First-principles data

Within DFT-r2SCAN, CuGeF6 (space group P-1) (at 300 K) is found to have a κ<sub>ph</sub> of 5.1 W/mK, a lattice thermal conductivity without isotope scattering of 5.1 W/mK, a polycrystalline lattice thermal conductivity (100 nm grain size) of 4.2 W/mK, a thermal diffusivity due to phonons of 1.8 mm²/s, a volumetric specific heat at constant volume of 2.86 MJ/(m³ K) and a heat-capacity-weighted anharmonic phonon linewidth as a percentage of frequency of 2.8.

Within DFT-PBEsol, SnAs<sub>2</sub>Se<sub>2</sub>Te<sub>2</sub> (space group I-4m2) (remark: doubtful) is found to have a density of states within about 0.2 eV of the Fermi energy of 0.352 states/eV per atom.

Sc on Hf's site next to Sn on Hf's site in monoclinic HfO2 (space group P21/c) was studied in PBE0 (remark: the host may rearrange around Sc_Hf(+1)), where its complex binding energy (positive = bound) for Sc<sub>Hf</sub><sup>•</sup> + Sn<sub>Hf</sub><sup>•</sup> ⇌ (Sc<sub>Hf</sub>–Sn<sub>Hf</sub>)<sup>••</sup> equals -0.02 eV.

Within DFT-r2SCAN, MgPdCuAl (space group F-43m) is found to have an incompressibility of 121 GPa.